DFT results

LaEu3V4O16 in C222 was studied in r2SCAN, where its Bader volume averaged over La sites equals 17.4 Å^3, its Bader volume averaged over Eu sites equals 14.6 Å^3, its Bader volume averaged over V sites equals 7.5 Å^3 and its Bader volume averaged over O sites equals 15.7 Å^3.

Within r2SCAN+U, Fe15O16 in P1, #1 (remark: the magnetic order is undecided) is found to have a net spin moment of 0.06 μB/atom.

Within r2SCAN, InAl2CrSe6 in C2/c is found to have an elastic modulus c46 of 9.3 GPa.

Within r2SCAN+U, murdochite-type Ni6MnO8 in Fm-3m is found to have a B_0 of 185 GPa.

Within r2SCAN+rVV10, Tl3NpSn2S6 in C2/m, #12 is found to have a heat of formation of -0.81 eV per atom.

Pt3Si in Pnma, #62 (at 300 K) was studied in r2SCAN (remark: metallic, and in good metals electrons carry most of the heat; the lattice part leaves out scattering by electrons, so may be too high), where its electron thermal conductivity k_e at 300 K (WF law) equals 20 W m-1 K-1, its phononic part of the thermal conductivity equals 1.0 W m-1 K-1, its lattice contribution to thermal conductivity in the isotopically pure limit equals 1.0 W m-1 K-1, its lattice contribution to the thermal conductivity with 100 nm grains equals 0.96 W m-1 K-1, its lattice thermal diffusivity equals 0.40 mm²/s, its constant-volume heat capacity equals 2.62 MJ/(m³ K) and its heat-capacity-weighted anharmonic phonon linewidth as a percentage of frequency equals 4.5.

Within r2SCAN, Pb3Se4 in C2/m, #12 is found to have a volume of 30.4 Å^3/atom.

Within r2SCAN, KTl3F6 in P21/c, #14 is found to have a V_zz at the K nucleus of -1.80 ×10²¹ V/m², an asymmetry parameter of the electric field gradient at K of 0.25, an unsigned quadrupole coupling constant (QCC) of K of 2.62 MHz and a highest pure quadrupole resonance frequency of potassium of 1.32 MHz.

monoclinic Ba2BiSbO6 was studied in r2SCAN, where its average phonon frequency of the Ba atoms equals 95 cm⁻¹, its average phonon frequency of the Bi atoms equals 111 cm⁻¹, its average phonon frequency of the Sb atoms equals 238 cm⁻¹ and its average phonon frequency of the O atoms equals 340 cm⁻¹.

Au2InGaTe4 in I-42m, #121 was studied in HISS (remark: doubtful: the gap is so narrow that the bands may be inverted), where its conduction-band effective mass equals 0.03 m₀.

Within r2SCAN+SOC, electrons in ScSbO4 in Cmmm, #65 is found to have a highest power factor normalised by the relaxation time at 900 K with a Seebeck coefficient of magnitude no less than 100 microvolts per K of 14 ×10¹⁰ W/(m K² s).

Ag2AlBS4 in I-4, #82 was studied in r2SCAN, where its rate of change of the band gap with pressure equals 51.9 meV/GPa, its theoretical slope of E_g versus the natural logarithm of volume equals -4.31 eV, its theoretical direct-gap volume deformation potential a_V equals -4.05 eV and its incompressibility K equals 82.9 GPa.